formula & symmetry & theory & remark & result \\
\hline
orthorhombic intermetallic Sr$_2$Ag$_7$ & Cmcm & r2SCAN & - & DOS at E$_F$ 0.35 per eV per atom \\
cubic strontium antimonide Sr$_4$Sb$_3$ & I$\bar{4}$3d & r2SCAN+rVV10 & metallic, and in good metals electrons carry most of the heat & Pugh's ductility index (B/G) 1.92; speed of sound (longitudinal) 3.57 km s⁻¹; transverse elastic wave velocity v$_t$ 1.98 km s⁻¹; average elastic wave velocity v$_m$ 2.20 km s⁻¹; T$_D$ 200 K; minimum lattice contribution to the thermal conductivity 0.39 W/(m·K) \\
monoclinic potassium lead neptunium sulfide K$_3$Pb$_2$NpS$_6$ & C2/m & r2SCAN+rVV10 & - & magnetic moment per atom 0.0 Bohr magnetons per atom \\
cubic vanadium gallium phosphide V$_6$GaP & Pm$\bar{3}$ & r2SCAN & - & plasma frequency 3.46 eV; root-mean-square Fermi velocity 2.34 ×10⁵ m/s; product of resistivity and mean free path 10.5 ×10⁻¹⁶ Ω m²; transport spin polarisation -6 % \\